Computed values

[r2SCAN+rVV10] La6As3TeS2 (#12): S 3p contribution to N(E_F) in states per eV per S atom = 0.053
[r²SCAN] BaPt2SnSb (P4/nmm): Ba 5d contribution to N(E_F) in states per eV per Ba atom = 0.49, Pt 5d contribution to N(E_F) in states per eV per Pt atom = 0.32, Sn 5s contribution to N(E_F) in states per eV per Sn atom = 0.048, Sn 5p contribution to N(E_F) in states per eV per Sn atom = 0.36, Sb 5s contribution to N(E_F) in states per eV per Sb atom = 0.037, Sb 5p contribution to N(E_F) in states per eV per Sb atom = 0.55
[r²SCAN] NbMnGe (#62): Nb 4d contribution to N(E_F) in states per eV per Nb atom = 0.69, Mn 3d contribution to N(E_F) in states per eV per Mn atom = 0.67, Ge 4s contribution to N(E_F) in states per eV per Ge atom = 0.008, Ge 4p contribution to N(E_F) in states per eV per Ge atom = 0.10
[r²SCAN] HfFe3Si2 (#12): Hf 5d contribution to N(E_F) in states per eV per Hf atom = 0.41, Fe 3d contribution to N(E_F) in states per eV per Fe atom = 0.46, Si 3p contribution to N(E_F) in states per eV per Si atom = 0.15